Computed values

We ran DFT-PBEsol on ZrNiCuAl in P-3m1 and found that its unit cell volume (8 atoms) is 117.2 Å³.